Computed values

Crystal  Symmetry  Method  Remark  net moment m per formula unit [μB]
CuCo$_{5}$ intermetallic  Cmmm  LDA  another spin order may be lower  7.82
CaLaAgSe$_{2}$S  Cmcm  r2SCAN  -  0.00
TiBN$_{2}$  Pmc2$_{1}$  r2SCAN  -  0.00
manganese chloride (Mn$_{3}$Cl$_{2}$)  P$\bar{3}$m1  r2SCAN  the magnetic order is undecided  0.00
Be$_{2}$Al$_{5}$Si$_{2}$As$_{9}$  C2  HSE06  -  0.00
barium magnesium iodide (BaMgI$_{4}$)  P2$_{1}$/c  HSEsol  -  0.00
barium yttrium technetium oxide (Ba$_{2}$YTcO$_{6}$)  Fm$\bar{3}$m  r2SCAN  -  2.0
MgMn3S4  Pm-3m  r2SCAN  -  0.00